DFT results

| formula | space group | method | result |
|---|---|---|---|
| Ca2MgNi2O6 | Amm2 | DFT-HSE06 | magnetization M 0.2 Bohr magnetons per atom |
| Ba2InIrO6 | Fm-3m, No. 225 | DFT-r2SCAN | DOS at EF with SOC 0.22 per eV per atom |
| Pm-3m BaSnO3(100) on I4/mmm Ba2SnO4(001), fit 2 | - | r2SCAN+rVV10 | work of separation per unit area 0.881 J m-2; shortest distance across the interface 2.09 angstrom; interface dipole potential step ΔV 2.00 eV |
| CaYb2O4 | Pnma, No. 62 | DFT-r2SCAN | band gap pressure coefficient -7.4 meV/GPa; theoretical band gap volume deformation potential 0.84 eV; theoretical direct band gap deformation potential ∂Eg,dir/∂ln V 0.46 eV; fractional change in magnetic moment per fractional change in volume 0.00; bulk modulus 115 GPa |
| TaNb2In | Cmmm, No. 65 | DFT-r2SCAN | occupation n_5p per In atom 2.2; centroid of the occupied In 5p PDOS (EF = 0) -3.51 eV |
| GaSnO(BO3) | Pnma | DFT-r2SCAN | electric field gradient Vzz at B 2.51 ×10²¹ V/m²; quadrupole asymmetry parameter for boron 0.10; size of the B NMR quadrupolar coupling CQ 2.47 MHz; highest NQR transition frequency for B 1.24 MHz |
| ThFe2GeC | P63/mmc | DFT-r2SCAN | magnetization M 0.0 Bohr magnetons per atom |
| Sc5Mg2Pd2In | P4/mbm, No. 127 | DFT-r2SCAN | CIE 1976 lightness 78; color coordinate a* -3; yellowness (b*) 3; CIELAB chroma C* 5 |